SevenNet-0 (machine-learned potential) gives PbTe2 (I4/mcm, No. 140) (applied [110]–[001] shear of +6.75%) a lowest optical phonon at the zone centre (negative if imaginary) of -34.64 cm⁻¹.
DFT (r2SCAN) gives HfTaN3 (Pnma, No. 62) an elastic constant (C44) of 112 GPa, an elastic constant (C55) of 121 GPa and an elastic constant (C66) of 136 GPa.
HSE06 with spin–orbit coupling gives hole-type charge carriers in LiBrO4·3H2O (P63mc, No. 186) a Seebeck coefficient at 900 K (doping 1e+18 per cm³) of 851 μV/K, a Seebeck coefficient at 900 K (doping 1e+19 per cm³) of 652 μV/K, a Seebeck coefficient at 900 K (doping 1e+20 per cm³) of 454 μV/K and a Seebeck coefficient at 900 K (doping 1e+21 per cm³) of 258 μV/K.
DFT (r2SCAN) predicts that NiRhF6 (R-3) has a magnetisation of 0.37 T.
r2SCAN with HSE06 band edges predicts that Li on Ag's site in Ag2SeO3 (P21/c) (site 4e at 0.22 0.75 0.1, in equilibrium with the phases into which the crystal would decompose) has a formation energy with Fermi level at valence band top (charge 0) of 0.23 eV and a formation energy with Fermi level at valence band top (charge -2) of 6.42 eV.
DFT (r2SCAN) predicts that Zr2Pd (I4/mcm) has a states at the Fermi level per eV per atom of its element (Zr 4d) of 1.17 and a states at the Fermi level per eV per atom of its element (Pd 4d) of 0.16.
DFT (r2SCAN) gives Nb6MnRh (Pm-3) a mean Bader basin volume (Nb) of 16.5 Å³, a mean Bader basin volume (Mn) of 16.1 Å³ and a mean Bader basin volume (Rh) of 21.4 Å³.
LDA (VWN) gives VZrS2Se2 (P-3m1, No. 164) (at a pressure of 3 GPa) a calculated band gap of 0.00 eV.
DFT (r2SCAN) predicts that MgTiZn3 (P-1, No. 2) has a mean Bader charge (Mg) of 1.54 e, a mean Bader charge (Ti) of 1.02 e and a mean Bader charge (Zn) of -0.85 e.
r2SCANh predicts that Bi12In19IrO48 (P-1, No. 2) has an energy of formation of -1.49 eV/atom.
r2SCAN+U gives Li3NiOF3 (P4/mmm, No. 123) a calculated least direct gap of 3.51 eV.
DFT (r2SCAN) predicts that LaPd2F8 (C2/m) has a field gradient Vzz (La) of 8.15 ×10²¹ V/m², a field gradient's asymmetry (La) of 0.88, a quadrupole coupling size (La) of 40.6 MHz and a highest NQR line (La) of 7.97 MHz.
DFT (r2SCAN) gives Mg2AuIn2 (I4/mmm, No. 139) (remark: elastically unstable) a density of 7.32 g/cm³.
the study of a defect (r2SCAN, against HSE06's band edges) gives Cu-site Ti in Cu2GeTeS2 (Imm2, No. 44) a defect's formation energy in mid-gap, under the growth that favours it of 2.19 eV.
rev-vdW-DF2 predicts that Ba2SrCa (Cmm2, No. 35) has an energy of formation of 0.02 eV/atom.
DFT (r2SCAN) gives HfRh5Si (P4/mmm, No. 123) a states at the Fermi level per eV per atom of its element (Hf 5d) of 0.43, a states at the Fermi level per eV per atom of its element (Rh 4d) of 0.67 and a states at the Fermi level per eV per atom of its element (Si 3p) of 0.24.